{"formula": "Ca3SbN", "sg": "Pm-3m", "xc": "r²SCAN+rVV10", "conventional cell volume [Å³]": 112.6, "number of atoms in the cell": 5}
{"formula": "Ca₂TiO₃F₂", "sg": "P4/nmm", "xc": "HSE06", "conventional cell volume (16 atoms) [Å³]": 205.8, "volume per atom [Å³]": 12.86}
{"formula": "SrGeBr6", "sg": "R-3m", "xc": "PET-MAD-S 1.6 (machine-learned potential)", "conventional cell volume (hexagonal axes, Z = 3) [Å³]": 877.6}
{"formula": "CuPH₂", "sg": "P4₂22", "xc": "r²SCAN+rVV10", "conventional cell volume [Å³]": 204.8, "number of formula units Z": 4}
{"formula": "ordered CaHf₀.₅Zr₀.₅SbP", "sg": "P2/m", "xc": "r2SCAN", "conventional cell volume (8 atoms) [Å³]": 198.4, "volume per atom [Å³]": 24.80}
{"formula": "HfTi₂", "sg": "P6/mmm", "xc": "HSE06", "conventional cell volume [Å³]": 56.80, "number of atoms in the cell": 3, "volume per atom [Å³]": 18.93}
{"formula": "Bi₂InTe₃", "sg": "P3̄m1", "xc": "r²SCAN+rVV10", "conventional cell volume [Å³]": 196.3, "number of atoms in the cell": 6}
{"formula": "RbCrCl₃", "sg": "C2/c", "xc": "PBE", "conventional cell volume [Å³]": 1136, "number of formula units Z": 8}
{"formula": "Y2NbVO8", "sg": "I-4", "xc": "r2SCAN", "conventional cell volume [Å³]": 291.5, "number of formula units Z": 2, "volume per atom [Å³]": 12.15}
{"formula": "ordered Sn₀.₂₅Ge₀.₂₅Si₀.₅O₂", "sg": "C2/m", "xc": "LDA", "conventional cell volume (24 atoms) [Å³]": 216.8, "volume per atom [Å³]": 9.035}
{"formula": "RbKLaYO4", "sg": "P2/m", "xc": "HSE06", "conventional cell volume [Å³]": 142.6, "number of formula units Z": 1}
{"formula": "Nb₂MoSiGe", "sg": "Pmc2₁", "xc": "PET-OMat-S (machine-learned potential)", "conventional cell volume (10 atoms) [Å³]": 160.4}
{"formula": "Cu₄HfO₄", "sg": "Pcca", "xc": "r²SCAN+rVV10", "conventional cell volume (Z = 4) [Å³]": 452.9, "volume per atom [Å³]": 12.58}
{"formula": "Sn₂Ge₂Si₉C", "sg": "Cm", "xc": "PET-OMat-S (machine-learned potential)", "conventional cell volume (28 atoms) [Å³]": 579.3}
{"formula": "LaSnO", "sg": "P4/nmm", "xc": "HSE06+D3", "conventional cell volume (Z = 2) [Å³]": 133.3}
{"formula": "Co₅Pt₄", "sg": "P4/mmm", "xc": "r2SCAN", "conventional cell volume (Z = 2) [Å³]": 235.8, "volume per atom [Å³]": 13.10}
{"formula": "AlLa", "sg": "Pm-3m", "xc": "PET-OMAD-S (machine-learned potential)", "conventional cell volume [Å³]": 51.94, "number of formula units Z": 1, "volume per atom [Å³]": 25.97}
{"formula": "bromoform (CHBr3)", "sg": "P63", "xc": "SevenNet-l3i5+D3(BJ) (machine-learned potential)", "conventional cell volume (Z = 2) [Å³]": 238.5, "volume per atom [Å³]": 23.85}
{"formula": "SrCaO2", "sg": "P-6m2", "xc": "rigid-ion Morse (force field)", "conventional cell volume (4 atoms) [Å³]": 61.37, "volume per atom [Å³]": 15.34}
{"formula": "SbAlF₆", "sg": "R3̄", "xc": "PET-OMat-S (machine-learned potential)", "conventional cell volume (hexagonal axes, 24 atoms) [Å³]": 360.7, "volume per atom [Å³]": 15.03}
{"formula": "NaAg₂TlSe₂", "sg": "P3̄m1", "xc": "PBEsol", "conventional cell volume [Å³]": 140.5, "number of atoms in the cell": 6}
{"formula": "Cs2TaSBr5", "sg": "I4mm", "xc": "r²SCAN+rVV10", "conventional cell volume [Å³]": 597.7, "number of formula units Z": 2, "volume per atom [Å³]": 33.20}
{"formula": "iron(II) bromide", "sg": "Pnma", "xc": "r²SCAN+U+rVV10", "conventional cell volume (12 atoms) [Å³]": 301.8}
{"formula": "PAt₃O₄", "sg": "Pbcn", "xc": "r²SCAN+rVV10", "conventional cell volume [Å³]": 767.0, "number of atoms in the cell": 32, "volume per atom [Å³]": 23.97}
{"formula": "NiInGe", "sg": "F4̄3m", "xc": "r2SCAN", "conventional cell volume [Å³]": 208.4, "number of formula units Z": 4, "volume per atom [Å³]": 17.37}
{"formula": "Co₂(AsO₄)Cl", "sg": "P2₁/m", "xc": "PBEsol", "conventional cell volume (16 atoms) [Å³]": 214.9, "volume per atom [Å³]": 13.43}
{"formula": "Y₂Ag", "sg": "P6̄2m", "xc": "r2SCAN", "conventional cell volume (Z = 3) [Å³]": 247.9}
{"formula": "MgCd₃S₄", "sg": "P4̄3m", "xc": "PBEsol", "conventional cell volume [Å³]": 193.6, "number of formula units Z": 1}
{"formula": "wolframite-type ScNbO4", "sg": "P2/c", "xc": "PET-OMAD-S (machine-learned potential)", "conventional cell volume (12 atoms) [Å³]": 138.1, "volume per atom [Å³]": 11.51}
{"formula": "barium monosilicide", "sg": "Cmcm", "xc": "r2SCAN", "conventional cell volume [Å³]": 252.9, "number of formula units Z": 4}
{"formula": "Ti3SO5", "sg": "P31m", "xc": "r²SCAN+D3(BJ)", "conventional cell volume (Z = 1) [Å³]": 125.2, "volume per atom [Å³]": 13.91}
{"formula": "MgGa₂PbN₄", "sg": "I4̄2m", "xc": "LDA", "conventional cell volume (Z = 2) [Å³]": 203.8}